{"formula": "WMoS4", "sg": "Amm2", "xc": "HSE06 + SOC", "undoped Seebeck coefficient with scattering by density of states (900 K) [μV/K]": 612}
{"formula": "rhombohedral SnAlSe", "sg": "R3̄m", "xc": "r2SCAN + SOC", "remark": "The undoped crystal's own electrons and holes change the coefficient by 10 μV/K or more up to 10²⁰ per cm³ at 300 K, up to 10²⁰ at 600 K and up to 10²¹ at 900 K, and the second set's often at heavier doping and lower temperature too. Those values, of which some even have their sign reversed, hang on the overlap, and on giving electrons and holes the same relaxation time. r2SCAN can close a real gap. HSE06 gives these bands no gap", "undoped Seebeck coefficient with scattering by density of states (300 K) [μV/K]": 35, "undoped Seebeck coefficient with scattering by density of states (600 K) [μV/K]": 42, "undoped Seebeck coefficient with scattering by density of states (900 K) [μV/K]": 46}
{"formula": "orthorhombic Pd₃Cs₂Se₄", "sg": "Fmmm", "xc": "HSE06 + SOC", "undoped Seebeck coefficient with scattering by density of states (900 K) [μV/K]": -122}
{"formula": "alpha-elemental boron", "xc": "r2SCAN + SOC", "undoped Seebeck coefficient with scattering by density of states (900 K) [μV/K]": 885}